{"compound": "B2 RuGa", "space_group": "Pm-3m", "method": "DFT (r2SCAN)", "D_calc [g/cc]": 10.52, "energy relative to competing phases [meV/atom]": 5, "crystal binding energy relative to isolated atoms [eV atom⁻¹]": 4.89, "Fermi-level density of states [per eV per atom]": 0.88}
{"compound": "Ag4S5", "space_group": "P3m1", "system": "without spin polarization", "method": "r2SCAN+rVV10", "D_calc [g/cc]": 5.43, "crystal binding energy relative to isolated atoms [eV atom⁻¹]": 2.87, "Fermi-level density of states [per eV per atom]": 0.993}
{"compound": "olivine-type Mg2SiS4", "space_group": "Pnma", "method": "r2SCAN+rVV10", "D_calc [g/cc]": 2.46, "energy relative to competing phases [meV/atom]": -46, "crystal binding energy relative to isolated atoms [eV atom⁻¹]": 4.30}
{"compound": "CdGa4As4S", "space_group": "R3m", "method": "DFT (r2SCAN)", "D_calc [g/cc]": 5.16, "energy relative to competing phases [meV/atom]": 7, "crystal binding energy relative to isolated atoms [eV atom⁻¹]": 3.19}